First-principles data

Sc3SnC (space group Pm-3m) by PBE → volume of the conventional unit cell 93.05 Å³, number of atoms in the cell 5, volume per atom 18.61 Å³
orthorhombic Ti$_{3}$HfSi$_{4}$ (space group Pmc2$_{1}$, no. 26) by PET-OMat-S (machine-learned potential) → unit cell volume 249.0 Å³, number of atoms in the cell 16
InF (space group Pnma) by r2SCAN+rVV10 → unit cell volume 151.0 Å³, number of formula units Z 4
tetragonal SnGaMn (space group I4/mmm, no. 139) by r2SCAN → unit cell volume 226.8 Å³, number of atoms in the cell 12
Ga4TeSeS2 (space group P3m1) by optB88-vdW → unit cell volume 205.3 Å³, number of atoms in the cell 8
Ba2Zn3As2O2 (space group I4/mmm) by SevenNet-0 (machine-learned potential) → conventional cell volume (Z = 2) 361.6 Å³
monoclinic VCoK$_{2}$O$_{5}$ (space group P2$_{1}$, no. 4) by r2SCAN+U → unit cell volume (Z = 2) 323.5 Å³
tetragonal Ga$_{2}$AsBi (space group P$\bar{4}$m2, no. 115) by r2SCAN → cell volume 90.20 Å³, number of formula units Z 1, volume per atom 22.55 Å³
orthorhombic TiCa$_{2}$O$_{4}$ (space group Pnma, no. 62) by r2SCAN → volume of the unit cell 413.6 Å³, number of atoms in the cell 28, volume per atom 14.77 Å³
Ga2ZrCl6 (space group R-3) by rVV10 → cell volume V (hexagonal axes, Z = 3) 726.6 Å³
SrGaN (space group Cmcm) by r2SCAN → volume of the conventional unit cell (12 atoms) 233.6 Å³
tetragonal AlNaSe$_{2}$ (space group I$\bar{4}$2d, no. 122) by PBEsol → conventional cell volume 412.5 Å³, number of atoms in the cell 16